DFT results

Li5PSe (space group P4/mmm, No. 123) (on the lattice of Li5PS) was studied in GGA-PBEsol, where its theoretical minimum direct band gap equals 1.990 eV. SrSc2S4 (space group Pnma) was studied in r2SCAN shifted to the HSE06 gap, where its theoretical optical absorption onset relative to Eg equals 0.58 eV, its direct-transition absorption onset at α = 10 × 10⁴ cm⁻¹ equals 3.43 eV, its direct contribution to the absorption coefficient at 589 nm equals 0.00 per μm and its ideal solar cell efficiency η (thickness L = 0.5 μm, direct absorption) equals 5.6 %. Sc2O2Te (space group P-3m1) was studied in SevenNet-0 (machine-learned potential) (remark: without LO-TO splitting), where its highest phonon wavenumber at q = 0 (without LO–TO splitting) equals 447 cm⁻¹. InGeMoO6 (space group P4_2nm, No. 102) was studied in r2SCAN+U, where its ΔE_hull equals 43 meV per atom and its mass density equals 6.35 g/cc. Within r2SCAN+rVV10, the P6_3/mmc MoS2(0001)/I-42m Ag2ZnSnS4(001) interface is found to have an interfacial work of separation of 0.403 J/m², a minimum interfacial distance of 2.55 Å and an interfacial dipole shift of -0.380 eV. Within r2SCAN+rVV10, MgSnAsP (space group I2_12_12_1, No. 24) (at 300 K) is found to have a frequency at 50% cumulative lattice thermal conductivity for 100 nm grains of 54 cm⁻¹ and a frequency at 90% cumulative lattice thermal conductivity for 100 nm grains of 147 cm⁻¹. Rb2AsOF5 (space group I4mm, No. 107) was studied in r2SCAN shifted to the HSE06 gap, where its refractive index perpendicular to the c axis at 589 nm equals 1.46 and its RI at 589 nm (along c) equals 1.48. As measured, Pt (fcc, Fm-3m) has a plasma energy of 5.15 eV (optical). Pt (space group I4/mmm, No. 139) was studied in r²SCAN, where its unscreened Drude plasma energy equals 10.21 eV, its smallest principal Drude plasma energy ħω_p equals 9.97 eV, its lowest plasmon energy equals 22.37 eV, its quasi-static Q_LSPR (−ε1/ε2) at 633 nm equals 1.7, its solar energy absorption of an opaque layer equals 16 % and its visible light transmission (VLT) through a 10 nm film equals 20 %. Within r²SCAN, Sr4RhTaO8 (space group Cmmm) (at 300 K) is found to have a frequency at 50% cumulative lattice thermal conductivity for 100 nm grains of 115 cm⁻¹ and a frequency at 90% cumulative lattice thermal conductivity for 100 nm grains of 526 cm⁻¹. hcp Ni (space group P6_3/mmc, No. 194) was studied in r²SCAN, where its mean ε2 over 800–2500 nm (interband only, no Drude term) equals 34. Within AM05, KAg3ZrSe4 (space group P-43m, No. 215) is found to have a lowest optical phonon frequency at Γ (imaginary shown as negative) of 42.02 cm⁻¹. AcBN2 (space group P-1, No. 2) was studied in r²SCAN, where its mass density equals 7.90 g/cc, its energy relative to competing phases equals -17 meV per atom and its cohesive energy equals 6.32 eV atom⁻¹. Within r²SCAN, the (010) SrB4S7 surface (space group Pmn2_1, No. 31) (outermost layer 2 S, subsurface SrB2S) is found to have a γ_surf of 0.41 J/m². Within r²SCAN, LaCo2GeP (space group I4mm, No. 107) is found to have a size of the Co NMR quadrupolar coupling CQ of 25.8 MHz, a max. NQR freq. (Co) of 5.40 MHz, a Ge-site Vzz of 10.9 ×10²¹ V/m², a Ge quadrupolar asymmetry parameter ηQ of 0.00, a size of the Ge NMR quadrupolar coupling CQ of 51.6 MHz and a max. NQR freq. (Ge) of 8.59 MHz. Within r²SCAN, CaMn2As2 (space group P-3m1, No. 164) is found to have a Bader partial charge averaged over Ca sites of 1.45 e, a Bader partial charge averaged over Mn sites of 0.84 e and a Bader partial charge averaged over As sites of -1.57 e. Tb2B2C3 (space group Cmmm) was studied in r²SCAN, where its nearest-neighbour C–C distance equals 1.33 Å, its minimum boron–carbon bond distance d_min equals 1.54 Å and its minimum terbium–carbon bond distance d_min equals 2.55 Å. In2MoO6 (space group P42/mnm) was studied in r²SCAN, where its ΔE_hull equals 79 meV per atom, its cohesive energy equals 4.95 eV atom⁻¹ and its mass density equals 6.33 g/cc. Within r²SCAN, Mn4FeRh5 (space group P4/mmm) is found to have a magnetic moment on the iron atom of 3.46 μB. Within r²SCAN, Sr5Pd2Au2 (space group Cmce, No. 64) is found to have a nearest-neighbour Pd–Pd distance of 2.79 Å and a minimum strontium–gold bond distance d_min of 3.21 Å. In the lab, MgSiO3 (enstatite, Pbca) shows a static permittivity of 8 (typical rounded value, at MHz to GHz). Within r²SCAN, high-pressure clinoenstatite (MgSiO3) (space group C2/c) is found to have a static dielectric constant κ of 7.3. Within r²SCAN, WMoRuRh (space group Pmmm) is found to have a density of electronic states at εF of 0.69 per eV per atom. Within r²SCAN, Sc2Ni3Al5 (space group Cmc2_1, No. 36) is found to have an unscreened Drude plasma energy of 3.62 eV, a smallest principal Drude plasma energy ħω_p of 1.96 eV, a lowest plasmon energy of 16.27 eV, a quasi-static Q_LSPR (−ε1/ε2) at 633 nm of 0.03, a solar energy absorption of an opaque layer of 40 % and a visible light transmission (VLT) through a 10 nm film of 24 %. Y4Ga12Ge (space group Im-3m) was studied in r²SCAN, where its nearest-neighbour Ga–Ga distance equals 2.72 Å, its minimum gallium–germanium bond distance d_min equals 2.72 Å and its minimum yttrium–gallium bond distance d_min equals 3.08 Å. Cs2InF5 (space group P4/mmm, No. 123) (+0.75% biaxial strain in the (001) plane) was studied in SevenNet-0 (machine-learned potential), where its strain-induced change in total energy equals 0.250 meV per atom and its average in-plane stress (σxx + σyy)/2 (tensile > 0) equals 0.210 GPa.